1. BaSe$_4$Y$_2$ (space group Pnma), at 300 K: r²SCAN+rVV10 lattice thermal conductivity along the a axis 1.8 W/mK, κ$_L$ along b 4.1 W/mK, c-axis lattice thermal conductivity 1.9 W/mK
2. La$_6$PtSb$_2$ (space group P$\bar{6}$2m): r²SCAN+rVV10 cell volume per atom 31.3 A^3/atom
3. Ca5Ni9P7 (space group P-6): r2SCAN Fermi-level DOS projected onto Ca 3d orbitals (per eV per Ca atom) 0.20, Fermi-level DOS projected onto Ni 3d orbitals (per eV per Ni atom) 0.82, Fermi-level DOS projected onto P 3p orbitals (per eV per P atom) 0.46
4. HgSe$_5$Zn$_4$ (space group I$\bar{4}$): HSE06 with spin-orbit coupling where it matters, averaged at 300 K, over all directions direction-averaged hole mass from HSE06 0.64 m_0
5. Ge$_3$La$_3$Ni$_2$ (space group Cmcm): r2SCAN mean Bader effective charge Q$_B$ of La 1.47 e, mean Bader effective charge Q$_B$ of Ni -0.60 e, mean Bader effective charge Q$_B$ of Ge -1.06 e
6. F$_8$Mg$_2$Pd (space group C2/m): r2SCAN vibrational contribution to the free energy at 50 K 60 meV per atom, vibrational contribution to the free energy at 100 K 58 meV per atom, vibrational contribution to the free energy at 200 K 49 meV per atom, vibrational contribution to the free energy at 298 K 32 meV per atom, vibrational contribution to the free energy at 600 K -59 meV per atom, vibrational contribution to the free energy at 1000 K -235 meV per atom
7. Al$_4$Ga$_2$PdY (space group P4/mmm): r2SCAN formation enthalpy -0.60 eV/atom
8. Au$_6$CaPd (space group P4/mmm): r2SCAN Ca-site V$_{zz}$ -0.89 ×10²¹ V/m², EFG asymmetry (Ca) 0.00, magnitude of e²qQ/h at the Ca site 0.876 MHz, highest-frequency Ca NQR line 0.188 MHz, EFG asymmetry (Pd) 0.00
9. YHfIrO6 (space group P-31c): r2SCAN Néel temperature 90 K, magnetic transition temperature from mean-field theory (MFT) 113 K, magnon energy bandwidth 52 meV, fastest spin-wave speed 12 km s⁻¹, lowest magnon propagation speed 4.5 km s⁻¹
10. Hf$_2$Ir (space group I4/mcm): r2SCAN Fermi-level DOS projected onto Hf 5d orbitals (per eV per Hf atom) 0.94, Fermi-level DOS projected onto Ir 5d orbitals (per eV per Ir atom) 0.37
11. SrPbWMoO8 (space group I-4): PBEsol static ε$_r$ 16.5
12. CdAs$_2$ (cadmium diarsenide) (space group I4$_1$22): the RPA on formation and cohesion (on r²SCAN's orbitals) formation energy in the random phase approximation -0.115 eV/atom; vs observed: formation enthalpy -4.2 kcal/mol (298 K)
13. C$_3$GeSi$_2$ (space group Cm), Cm order with 33% unlike pairs: GAM (remark: doubtful: it includes the strain energy of another functional's geometry) total energy with respect to the Cm configuration with 50% unlike-atom pairs 6.280 meV per atom
14. CuH$_{12}$N$_4$O$_8$Re$_2$ (space group P$\bar{1}$): r²SCAN+U+rVV10 ΔE$_{hull}$ 8 meV per atom, ρ 3.82 g/cm^3, formation enthalpy with spin-orbit coupling -0.954 eV/atom
15. Fe$_3$Ir$_8$ (31$\bar{2}$) (space group C2/m), Fe$_3$Ir$_8$-terminated, with Fe$_3$Ir$_8$ beneath: r2SCAN local magnetic moment of the topmost Fe atoms 3.35 μB
16. Ba$_6$MgSe$_8$Zn (space group R32): HISS+SOC K$_0$ 38 GPa
17. MgHfAu6 (space group C2/m): r2SCAN average Bader volume of Mg 5.7 Å^3, average Bader volume of Hf 12.7 Å^3, average Bader volume of Au 20.5 Å^3
18. AsSe$_2$ (20$\bar{3}$) (space group C2): the study of adsorption in HSE06+D4 (starting from r²SCAN+rVV10's structures) adsorption energy E$_{ads}$ of CO calculated using HSE06 with the D4 dispersion correction -0.23 eV
19. AsIn$_2$Sb (space group P$\bar{4}$m2): r²SCAN+rVV10 elastic shear modulus 25 GPa, Young's modulus 64 GPa
20. Ba$_2$MgO$_6$Ta (space group Fm$\bar{3}$m): r2SCAN interband imaginary permittivity ε″ at 3 eV 0.08, interband imaginary permittivity ε″ at 5 eV 0.28
21. cubic BeS(100)/hexagonal LiNbO$_2$(0001) heterojunction: r²SCAN+rVV10 with HSE06 band edges VBO (film relative to the substrate) -1.65 eV, CBO (film relative to the substrate) 0.07 eV
22. Fm-3m MgO(100) on I-43m Ca4Al6O13(100): r²SCAN+rVV10 work of separation 0.746 J m-2, shortest interatomic distance across the interface 1.84 Å, interfacial dipole energy 0.676 eV
23. CdMg$_2$Se$_4$Zn (space group I$\bar{4}$2m), $\mathrm{Al_{Zn}}$ defect: r²SCAN+rVV10 with HSE06 band edges (+1/0) donor level above the valence band 2.68 eV, (+1/0) donor level below the conduction band 0.04 eV
24. Na$_3$PaSe$_8$Y$_3$ (space group R$\bar{3}$m): r²SCAN+rVV10 electron band mass 0.90 m_0